Compound, Space group, Theory, Interband ε_2 at 3 eV, Interband ε_2 at 5 eV
AuTi4N3, P63/mmc, r²SCAN, 8.2, 7.9
La2Pt4CuAs3, P-4m2, r²SCAN, 13, 8.2